CaSi/InGaP$_{2}$ (110) contact
functional: r²SCAN with HSE06 band edges
remark: this method failed a lab check: a barrier's change between two contacts on one III–V crystal; this method failed a lab check: a barrier's change between two nitrides or other such compounds on Si or Ge
electron barrier: 0.48 eV
hole barrier: 1.25 eV

CuLiO$_{4}$Sb (Imma)
functional: r²SCAN+U
electrons per atom (filled shells, Cu 3d): 9.2
band centre from the valence band top (filled shells, Cu 3d): -3.33 eV
electrons per atom (filled shells, Sb 5s): 0.7
band centre from the valence band top (filled shells, Sb 5s): -8.53 eV
electrons per atom (filled shells, Sb 5p): 1.1
band centre from the valence band top (filled shells, Sb 5p): -5.30 eV

BiCr$_{2}$IrO$_{8}$ (Cmmm)
functional: r²SCAN+U
shear modulus: 102 GPa
Young's modulus: 263 GPa
Poisson ratio: 0.29
density: 7.96 g/cm³
hydrostatic bulk modulus: 208 GPa
universal anisotropy index: 2.0

VCr2P3 (P63/mcm), (11-20) surface
functional: r2SCAN meta-GGA
work function: 5.3 eV

YNi3 on BeTe(001)
functional: r2SCAN meta-GGA
interface energy: -0.03 J/m²

PaN (100) deposited on In (101)
functional: r²SCAN+rVV10
work of separation: 1.60 J/m²
shortest distance across: 2.86 Å
contact potential: -1.05 eV

ordered AlSb$_{0.25}$As$_{0.75}$ (P$\bar{4}$3m)
functional: PET-OMat-S+D3(BJ) (machine-learned potential)
shear modulus (Hill average): 34.88 GPa
Young's modulus (Hill average): 89.23 GPa
highest zone-centre vibration of the computed cell: 386.6 cm⁻¹
energy of mixing from AlAs and AlSb in the F-43m structure: 24.91 meV/atom
Poisson's ratio (Hill average): 0.279
Vickers hardness (empirical estimate): 5.267 GPa

NbSbTa (P4/nmm)
functional: r2SCAN meta-GGA
shear modulus: 53 GPa
Young's modulus: 131 GPa

Al$_{3}$CuSe$_{5}$ (P1), holes
functional: HSE06 + SOC
Seebeck coefficient at 600 K (doping 1e+18 per cm³): 691 μV/K
Seebeck coefficient at 600 K (doping 1e+19 per cm³): 493 μV/K
Seebeck coefficient at 600 K (doping 1e+20 per cm³): 303 μV/K
Seebeck coefficient at 600 K (doping 1e+21 per cm³): 148 μV/K

NTa (I4$_{1}$md)
functional: r²SCAN + SOC
valence spin splitting: 300 meV
conduction spin splitting: 180 meV

B$_{4}$PuTc (Pbam)
functional: r2SCAN meta-GGA
states at the Fermi level: 0.52 per eV per atom

Ir$_{2}$Si (100) (Pnma), 13.1 Å thin film
functional: DFT (PBEsol)
density of states within about 0.2 eV of the Fermi level: 0.633 states/eV per atom

AcLi$_{2}$O$_{6}$V$_{2}$ (P4/mmm), double counting: following, bands: r2scan, kelvin: 600
functional: r²SCAN+DMFT at 600 K, paramagnetic
paramagnet's gap by DMFT: 0.0 eV
paramagnet's largest lasting local moment along one axis by DMFT: 0.99 μB
largest instantaneous local moment along one axis by DMFT: 1.75 μB

BO$_{9}$Tb$_{3}$W (P6$_{3}$), H$_{\mathrm{i}}$
functional: r²SCAN with HSE06 band edges
unpaired electrons (charge +1): 0.00
unpaired electrons (charge 0): 1
unpaired electrons (charge -1): 0.00

ORaSeZn (Cmcm)
functional: HSE06 hybrid DFT
volume: 22 Å³ per atom

K3PuSb2Te6 (C2/m)
functional: r²SCAN+rVV10
energy above hull: 4 meV/atom
cohesive energy: 3.15 eV/atom
density: 5.32 g/cm³